r2SCAN+rVV10 gives K4 Li1 Pa3 Se8 (space group R-3m) a volume of 29.0 Å³/atom.

r2SCAN+rVV10 predicts that Cs1 Se2 Sm1 (space group R-3m) has a volume of 33.2 Å³/atom.

DFT (r2SCAN) gives Fe20 Lu2 Ta5 V3 (space group I-4m2) a volume of 13.6 Å³/atom.

DFT (r2SCAN) gives Na2HI (space group P4/nmm) a volume of 23.5 Å³/atom.